{"formula": "In₄CdAs₄Se", "sg": "R3m, no. 160", "case": "p-type carriers", "xc": "HSE06 + SOC", "thermopower at room temperature for a doping level of 1e+18 cm⁻³ [μV/K]": 354, "thermopower at room temperature for a doping level of 1e+19 cm⁻³ [μV/K]": 170, "thermopower at room temperature for a doping level of 1e+20 cm⁻³ [μV/K]": 66, "thermopower at room temperature for a doping level of 1e+21 cm⁻³ [μV/K]": 36}